| crystal | space group | system | theory | electronic specific-heat coefficient γ [mJ/(mol K²)] |
|---|---|---|---|---|
| VRuCoGa | F-43m | (110) surface plane, 6.2 Å thick film | PBEsol+DMFT | 7.236 |
| ZrTiCu | Imma | - | PBEsol+DMFT | 13.218 |